CdCoCu4O6 (cadmium cobalt copper oxide) (space group Pmm2, #25)
functional: GGA-PBEsol
remark: not the ground state
volume of the conventional unit cell (12 atoms): 130.0 Å³

intermetallic Ru2ZnAl3 (space group P4/mmm, #123)
functional: GGA-PBEsol
volume of the conventional unit cell: 81.43 Å³
number of formula units Z: 1
volume per atom: 13.57 Å³

Na2AcLuTe4 (sodium actinium lutetium telluride) (space group P2/m, #10)
functional: HSE
volume of the conventional unit cell (8 atoms): 272.2 Å³

alpha-sodium manganese dioxide
functional: r²SCAN+U
volume of the conventional unit cell: 86.32 Å³
number of formula units Z: 2

intermetallic AgY (space group Pm-3m, #221)
functional: GGA-PBEsol
volume of the conventional unit cell: 46.00 Å³
number of atoms in the cell: 2
volume per atom: 23.00 Å³

La2YIn3Te6 (lanthanum yttrium indium telluride) (space group C2/m, #12)
functional: r²SCAN+rVV10
volume of the conventional unit cell (Z = 2): 849.8 Å³

Sn2SiGeO8 (space group Pm)
functional: GGA-PBE
volume of the conventional unit cell (12 atoms): 128.3 Å³
volume per atom: 10.69 Å³

HfZr2O5Te (space group Pmmn)
functional: r²SCAN+rVV10
volume of the conventional unit cell (18 atoms): 248.9 Å³
volume per atom: 13.83 Å³

Ca3Cd2Cu2As4 (space group P-3m1)
functional: PET-MAD-S 1.6+D3(BJ) (machine-learned potential)
volume of the conventional unit cell (11 atoms): 233.0 Å³
volume per atom: 21.18 Å³

InN (indium nitride) (space group F-43m, #216)
functional: GGA-PBEsol
volume of the conventional unit cell: 124.0 Å³
number of atoms in the cell: 8

Sn4Se3S (space group Pm, #6)
functional: HSE06+D3
volume of the conventional unit cell: 199.9 Å³
number of formula units Z: 1

Sr2Ge (distrontium germanide) (space group Fm-3m, #225)
functional: r²SCAN
volume of the conventional unit cell: 447.0 Å³
number of formula units Z: 4
volume per atom: 37.25 Å³

AgGaGeSiP4 (space group I-4, #82)
functional: r²SCAN+rVV10
volume of the conventional unit cell: 318.4 Å³
number of formula units Z: 2

Cu4GaVO8 (copper gallium vanadium oxide) (space group I-4m2, #119)
functional: r²SCAN
remark: doubtful
volume of the conventional unit cell: 304.4 Å³
number of atoms in the cell: 28
volume per atom: 10.87 Å³

Tl2Pt3S4 (thallium platinum sulfide) (space group Fmmm, #69)
functional: r²SCAN+rVV10
volume of the conventional unit cell: 801.4 Å³
number of formula units Z: 4

Ti6AlSiC4 (space group P-6m2, #187)
functional: GGA-PBE
volume of the conventional unit cell (Z = 1): 148.9 Å³